Na₂LaO₆I [R3̄, rhombohedral], under biaxial strain of +1% in the (112̄0) plane by DFT-PBEsol (remark: without LO-TO splitting) → ω_max(Γ) 724 cm-1
ordered In₂.₅Ga₀.₅PBi₂ [C2, monoclinic] by PET-OMat-S (machine-learned potential) (remark: without LO-TO splitting) → ω_max(Γ) 279 cm-1
Mg₃Nb₂O₈ [C2/m, monoclinic], [001] axis strained by -4.5%, remaining dimensions unchanged by DFT-PBEsol (remark: without LO-TO splitting) → ω_max(Γ) 861 cm-1
ZnCN₂ [I4̄2d, tetragonal], 4 GPa by DFT-HSE06 (remark: without LO-TO splitting) → ω_max(Γ) 2164 cm-1
LaSc₂AlN₄ [Pmmm, orthorhombic] by DFT-r2SCAN (remark: without LO-TO splitting) → ω_max(Γ) 654 cm-1
Al2(SeO3)3 [P63/m] by DFT-r2SCAN (remark: without LO-TO splitting) → ω_max(Γ) 987 cm-1
BaTiN₂ [P4/nmm, tetragonal] by PET-OMAD-S (machine-learned potential) (remark: without LO-TO splitting) → ω_max(Γ) 762 cm-1
Ag₂SnTeSe₂ [Cmc2₁, orthorhombic] by r²SCAN+rVV10 (remark: without LO-TO splitting) → ω_max(Γ) 245 cm-1
CsKPF₆ [P3m1, trigonal] by DFT-PBEsol (remark: without LO-TO splitting) → ω_max(Γ) 522 cm-1
NaSbSeTe [R3m, rhombohedral] by PET-OMAD-S (machine-learned potential) (remark: without LO-TO splitting) → ω_max(Γ) 177 cm-1
Cd₃SbClI₂ [Pm, monoclinic] by DFT-HSE06 (remark: without LO-TO splitting) → ω_max(Γ) 196 cm-1
CoNi₂Ga [P4/mmm, tetragonal], constrained to the PtNi₂Ga lattice by DFT-r2SCAN (remark: without LO-TO splitting) → ω_max(Γ) 227 cm-1